Task: estimate the r²SCAN result for MnFeCo6 (space group Fm-3m).
Answer: volume of the conventional unit cell (Z = 4) 362.0 Å³

Q: What does PET-OMAD-S (machine-learned potential) give for CaPtAl3 (space group Fmm2)?
A: The conventional cell volume (20 atoms) is 386.5 Å³.

Task: estimate the r²SCAN+rVV10 result for Ca4N2Se (space group Fd-3m).
Answer: conventional cell volume 1242 Å³, number of formula units Z 8 and volume per atom 22.17 Å³

Q: What does PET-OMat-S (machine-learned potential) give for TiMoN2 (space group P-6)?
A: The unit cell volume is 126.9 Å³ and the number of atoms in the cell is 12.

Q: What does SevenNet-l3i5 (machine-learned potential) give for Mg3Sc2Au2Zn (space group P-4m2)?
A: The unit-cell volume is 152.1 Å³, the number of formula units Z is 1 and the volume per atom is 19.01 Å³.

Task: estimate the vdW-DF3-opt2 result for TlPbPO4 (space group Pnma).
Answer: unit cell volume (28 atoms) 438.2 Å³ and volume per atom 15.65 Å³

Task: estimate the r²SCAN result for BiCdO2I (space group I4mm).
Answer: conventional cell volume (Z = 2) 208.8 Å³

Task: estimate the PET-OMat-S (machine-learned potential) result for MgPtMnO4 (space group Imma).
Answer: conventional cell volume 337.2 Å³ and number of atoms in the cell 28

Task: estimate the MS1 result for YNi4Si (space group Cmmm).
Answer: conventional cell volume (12 atoms) 159.1 Å³

Task: estimate the r²SCAN result for nickel hydride (space group Pm-3m).
Answer: unit cell volume (Z = 3) 42.48 Å³

Task: estimate the r²SCAN result for YRu2B2 (space group P6222).
Answer: unit-cell volume 216.0 Å³ and number of atoms in the cell 15

Q: What does r²SCAN+D3(BJ) give for SiAsS (space group P-1)?
A: The unit cell volume (6 atoms) is 138.4 Å³.